the (110) BaNiF₄ surface (space group Cmc2₁) (terminated by F over Ba) was studied in r²SCAN+U, where its surface energy σ equals 0.66 J m⁻².